According to MS-B86bl, orthorhombic BaSrGaGe in Amm2, #38 has a cell volume of 266.4 Å³ and a number of atoms in the cell of 8. At the r²SCAN level, hexagonal NdPO₄ in P6₂22, #180 shows a cell volume of 279.4 Å³, a number of formula units Z of 3 and a volume per atom of 15.52 Å³. At the r²SCAN level, tetragonal Ba₂BiCdO₆ in I4/m, #87 shows a unit cell volume (Z = 2) of 308.8 Å³ and a volume per atom of 15.44 Å³. At the HISS level, trigonal Mg₂Zn₄Se₅Te in P3m1, #156 shows a conventional cell volume of 298.3 Å³ and a number of atoms in the cell of 12. According to r2SCAN+rVV10, rhombohedral HfWSnS₆ in R3̄, #148 has a unit cell volume (hexagonal axes) of 1184 Å³, a number of formula units Z of 6 and a volume per atom of 21.92 Å³. At the SCAN+rVV10 level, orthorhombic AtBr₂Cl in Cmc2₁, #36 shows a unit cell volume of 532.5 Å³ and a number of atoms in the cell of 16. According to r2SCAN+rVV10, tetragonal Ca₂YAgTe₄ in I4/mmm, #139 has a cell volume of 486.6 Å³ and a number of formula units Z of 2. According to optPBE-vdW, trigonal Si₅Sn in P3m1, #156 has a unit cell volume (Z = 1) of 137.7 Å³. At the HSE level, θ-TaN in P6̄m2, #187 shows a unit-cell volume (Z = 1) of 21.34 Å³. At the r²SCAN level, orthorhombic La₂ScNiRh₂Sn₃ in Amm2, #38 shows a conventional cell volume of 384.3 Å³, a number of atoms in the cell of 18 and a volume per atom of 21.35 Å³. According to GGA-PBEsol, NbFeSb half-Heusler has a unit cell volume of 204.2 Å³ and a number of atoms in the cell of 12. According to GFN1-xTB (tight binding), rock-salt GaN has a unit-cell volume (8 atoms) of 88.32 Å³. At the MS-PBEl level, CrB-type YGe shows a conventional cell volume of 181.8 Å³ and a number of atoms in the cell of 8. According to GGA-PBEsol, trigonal SrLaCu₂Sb₂ in P3̄m1, #164 has a unit cell volume (6 atoms) of 147.4 Å³. According to GGA-PBEsol, ZrTi3O8 in Pm has a volume of the conventional unit cell of 210.3 Å³ and a number of atoms in the cell of 12. At the HSE level, Hg2SnSiAs4 in I-4 shows a volume of the unit cell of 418.8 Å³ and a number of formula units Z of 2. At the SG4 level, rhombohedral In₂AlBN₄ in R3m, #160 shows a unit-cell volume (hexagonal axes, 24 atoms) of 280.4 Å³. According to MACE-MPA-0+D3(BJ) (machine-learned potential), monoclinic BaCd₂Pb₃S₆ in C2/m, #12 has a cell volume of 598.1 Å³, a number of formula units Z of 2 and a volume per atom of 24.92 Å³. At the r²SCAN level, cubic Mn₄Si₃C in P4̄3m, #215 shows a unit cell volume of 138.7 Å³, a number of atoms in the cell of 8 and a volume per atom of 17.34 Å³. At the GGA-PBE level, cubic perovskite KMgF3 in Pm-3m shows a unit cell volume of 66.65 Å³, a number of formula units Z of 1 and a volume per atom of 13.33 Å³. At the r²SCAN level, monoclinic Al₅TaN₆ in C2/m, #12 shows a cell volume V (Z = 2) of 212.4 Å³. At the optB86b-vdW level, rhombohedral TaSe₂ in R3̄m, #166 shows a unit cell volume (hexagonal axes) of 213.9 Å³ and a number of formula units Z of 3. According to r²SCAN, orthorhombic Ba₅Zn₄₄P₁₀ in Cmmm, #65 has a conventional cell volume of 2031 Å³, a number of formula units Z of 2 and a volume per atom of 17.21 Å³. At the r²SCAN level, V4ZnAlC2 in P-6m2 shows a unit-cell volume of 94.80 Å³ and a number of atoms in the cell of 8. At the r²SCAN level, cubic Ir₇Si₁₇ in Fm3̄m, #225 shows a unit cell volume (96 atoms) of 1482 Å³ and a volume per atom of 15.44 Å³. At the r2SCAN+rVV10 level, Ga5As3S3 in Pna21 shows a unit cell volume of 990.9 Å³ and a number of atoms in the cell of 44. According to r²SCAN, rhombohedral MgThN₂ in R3̄m, #166 has a cell volume V (hexagonal axes) of 177.5 Å³, a number of formula units Z of 3 and a volume per atom of 14.79 Å³. At the HSE level, orthorhombic MoPt₂Cu in Pmmm, #47 shows a volume of the conventional unit cell (4 atoms) of 57.08 Å³ and a volume per atom of 14.27 Å³. At the r²SCAN level, triclinic PtIrF₈ in P1̄, #2 shows a volume of the conventional unit cell (Z = 1) of 126.0 Å³. According to PET-OMAD-S (machine-learned potential), tetragonal BSi₂Bi in I4̄2d, #122 has a volume of the unit cell (16 atoms) of 305.9 Å³. At the GGA-PBE level, PdAg3 in Pnnm shows a cell volume of 136.8 Å³, a number of formula units Z of 2 and a volume per atom of 17.10 Å³. According to r²SCAN, cubic Co₂₀Si₃B₆ in Fm3̄m, #225 has a volume of the conventional unit cell (Z = 4) of 1101 Å³.